Simulation summary

## N3Ru2Zr (space group P4/mmm)
r²SCAN+rVV10 results
cell volume V: 127.0 Å³
number of atoms in the cell: 12
volume per atom: 10.59 Å³

## HP1-silicon disulfide
PET-OMAD-S+D3(BJ) (machine-learned potential) results
volume of the conventional unit cell: 250.5 Å³
number of atoms in the cell: 12

## ordered Ba2Al0.5In0.5SnSb (space group Pm)
PBEsol results
unit cell volume: 358.0 Å³
number of atoms in the cell: 10
volume per atom: 35.80 Å³

## Pt3Se5Te3V (space group P3m1)
r²SCAN+rVV10 results
conventional cell volume (Z = 1): 268.9 Å³

## Ca2CdWO6 (space group R3)
r²SCAN+D3(BJ)-ATM results
unit cell volume (hexagonal axes): 390.2 Å³
number of atoms in the cell: 30

## BiSc6S4 (space group Cmcm)
r2SCAN results
unit cell volume (44 atoms): 866.4 Å³
volume per atom: 19.69 Å³

## BaCdSn (space group P-62m)
r2SCAN results
conventional cell volume (9 atoms): 292.9 Å³

## NiPd4 (space group Immm)
r2SCAN results
volume of the conventional unit cell: 142.7 Å³
number of formula units Z: 2

## Rb2PtC2 (space group P-3m1)
PBE results
cell volume (Z = 1): 135.5 Å³

## Al2Cu2S3Se (space group C2)
HSE06+D3 results
conventional cell volume: 298.2 Å³
number of formula units Z: 2

## GeSeSn4Te4 (space group R3m)
PBEsol results
volume of the conventional unit cell (hexagonal axes): 874.3 Å³
number of formula units Z: 3
volume per atom: 29.14 Å³

## MnO6WZn2 (space group P2_1/c)
r²SCAN+U results
unit-cell volume: 215.4 Å³
number of formula units Z: 2

## KLiSbTl (space group R3m)
PET-OMAD-S (machine-learned potential) results
volume of the conventional unit cell (hexagonal axes, 12 atoms): 373.9 Å³

## Co4NiPt3 (space group Cm)
PBEsol results
unit cell volume (16 atoms): 198.4 Å³

## ferroelectric orthorhombic zirconium dioxide
PET-MAD-S 1.6 (machine-learned potential) results
unit cell volume (12 atoms): 136.4 Å³

## Sc6Te2Zn (space group P-62m)
LDA results
volume of the unit cell (Z = 1): 186.6 Å³
volume per atom: 20.73 Å³

## Al3O12ScTi4 (space group R3)
r2SCAN results
unit cell volume (hexagonal axes, Z = 3): 593.4 Å³

## GeSi (space group Cm)
GFN1-xTB (tight binding) results
volume of the conventional unit cell: 462.5 Å³
number of formula units Z: 10
volume per atom: 23.12 Å³

## ScZn2Zr (space group P4/mmm)
optB86b-vdW results
unit cell volume: 72.77 Å³
number of atoms in the cell: 4

## 1T-hafnium ditelluride
r²SCAN+D4 results
volume of the unit cell: 94.44 Å³
number of atoms in the cell: 3
volume per atom: 31.48 Å³

## GeSi3C4 (space group P-43m)
PBEsol results
unit cell volume (8 atoms): 86.32 Å³

## delta-gallium(II) selenide (space group P6_3mc)
CHGNet 0.3.0+D3(BJ) (machine-learned potential) results
conventional cell volume (Z = 8): 381.3 Å³

## HfRh6Ti5 (space group Immm)
r2SCAN results
cell volume V (Z = 2): 362.6 Å³

## AuPt (space group Pm-3m)
PW91 results
conventional cell volume (2 atoms): 33.52 Å³
volume per atom: 16.76 Å³

## cubic GaSe8V4
BEEF-vdW results
unit cell volume: 1096 Å³
number of formula units Z: 4

## BaK2O12Pu3 (space group P-1)
r²SCAN+U results
volume of the unit cell (18 atoms): 314.6 Å³

## As2AuPSi2 (space group Cmc2_1)
HSEsol results
unit-cell volume (24 atoms): 490.6 Å³

## GeIr2O7 (space group Pnna)
r²SCAN+rVV10 results
unit cell volume (Z = 4): 402.8 Å³
volume per atom: 10.07 Å³

## ordered Zr0.5Ti0.5S2 (space group C2/m)
rVV10 results
volume of the conventional unit cell (12 atoms): 256.4 Å³
volume per atom: 21.37 Å³

## Na2O12P3SnY (space group Cc)
HSE06 results
unit cell volume (Z = 4): 1051 Å³
volume per atom: 13.83 Å³

## Ni4PSe4Y (space group P3)
r²SCAN+rVV10 results
unit cell volume: 1518 Å³
number of atoms in the cell: 80

## Co3Pd3Sb2 (space group P4mm)
PET-OMat-S (machine-learned potential) results
volume of the conventional unit cell (8 atoms): 118.3 Å³
volume per atom: 14.79 Å³